| compound | space group | case | functional | result |
|---|---|---|---|---|
| CaMgAgAlS4 | I-4, tetragonal | - | v2-sregTM | m_e* 0.28 m0 |
| BaCa5Te6 | C2/m, monoclinic | vacant Ca site (VCa), Wyckoff site 4g, x = 0, y = 0.33, z = 0 | r²SCAN+rVV10 with HSE06 band edges | number of singly occupied orbitals in the -1 charge state 1; number of singly occupied orbitals in the -2 charge state 0.00 |